DFT results

1. MgBe2P2 (P-3m1, No. 164): WC cell volume V (Z = 1) 70.62 Å³
2. Ti2Ta2SeS (Imma): BEEF-vdW cell volume V 448.3 Å³, number of atoms in the cell 24
3. Ni5Pt3O12 (R-3): r2SCAN cell volume V (hexagonal axes, 120 atoms) 1213 Å³
4. Li2SrCl4 (I-42d, No. 122): r2SCAN cell volume V (Z = 4) 651.8 Å³, volume per atom 23.28 Å³
5. CaY2SnC (P4/mmm, No. 123): r2SCAN cell volume V 118.8 Å³, number of atoms in the cell 5, volume per atom 23.76 Å³
6. SbAlPAs (P3m1): RPBE (remark: doubtful: it relaxed to a cell whose proportions differ from the given one's by over 8%) cell volume V 128.8 Å³, number of formula units Z 1
7. HgGaI3Br (P-1, No. 2): optB86b-vdW cell volume V 438.7 Å³, number of atoms in the cell 12, volume per atom 36.56 Å³
8. Y2PtPd (Fm-3m, No. 225): PBEsol cell volume V 329.6 Å³, number of atoms in the cell 16
9. Pd12CuAg3 (P4/mmm, No. 123): r2SCAN cell volume V (16 atoms) 241.9 Å³
10. cubic RuTe2: r2SCAN cell volume V (Z = 4) 267.2 Å³
11. MoPd4 (I4/m, No. 87): PBEsol cell volume V 145.0 Å³, number of formula units Z 2
12. Mn6OsIr6 (I4/mmm, No. 139): r2SCAN cell volume V (Z = 2) 358.5 Å³
13. MgHg2 (C2/m): PBEsol cell volume V (Z = 4) 252.8 Å³
14. Nb6Cu3Ag (Amm2, No. 38): PET-OMat-S (machine-learned potential) cell volume V 331.2 Å³, number of atoms in the cell 20
15. TiVGa2 (P4/mmm): r2SCAN cell volume V (4 atoms) 59.28 Å³, volume per atom 14.82 Å³
16. Ta2Nb3VC3 (P3m1, No. 156): LDA cell volume V (9 atoms) 116.9 Å³
17. In (Im-3m, No. 229): PBEsol+D3(BJ) cell volume V (2 atoms) 48.44 Å³
18. AlB2-type TiB2 (P6/mmm): PBEsol cell volume V 25.15 Å³, number of formula units Z 1, volume per atom 8.382 Å³
19. Tl12V4As2O21 (P-31m, No. 162): r2SCAN cell volume V 710.2 Å³, number of atoms in the cell 39, volume per atom 18.21 Å³
20. NiO (R-3m, No. 166): AM05 cell volume V (hexagonal axes, Z = 3) 52.35 Å³
21. TiNb5Co6 (Immm, No. 71): r2SCAN cell volume V (Z = 2) 328.3 Å³
22. K (Fm-3m, No. 225): PBEsol (remark: doubtful) cell volume V 284.1 Å³, number of atoms in the cell 4, volume per atom 71.02 Å³
23. Zr4V3CrAs4 (Pm, No. 6): r2SCAN cell volume V (12 atoms) 201.2 Å³, volume per atom 16.77 Å³
24. WN2O7 (P-1, No. 2): r2SCAN+rVV10 cell volume V (Z = 8) 1038 Å³, volume per atom 12.97 Å³
25. Ti5HfN6 (P-3m1, No. 164): r2SCAN+SOC cell volume V (12 atoms) 118.2 Å³, volume per atom 9.847 Å³
26. CsLi2FeF6 (Imm2, No. 44): r2SCAN+U cell volume V 291.6 Å³, number of formula units Z 2, volume per atom 14.58 Å³
27. Ta3Cr3C (Fd-3m, No. 227): r2SCAN cell volume V 1502 Å³, number of atoms in the cell 112
28. zinc-blende RuC: HSE06 cell volume V 91.20 Å³, number of formula units Z 4, volume per atom 11.40 Å³
29. Sm8CoGa3 (P63mc): PBE cell volume V 643.7 Å³, number of atoms in the cell 24
30. ZrI3 (Pmmn, No. 59): r2SCANh cell volume V (Z = 4) 667.5 Å³
31. Ta2CN (P-6m2, No. 187): PET-OMAD-S (machine-learned potential) cell volume V (Z = 1) 43.84 Å³
32. Ta (Im-3m): PW91 cell volume V (2 atoms) 36.42 Å³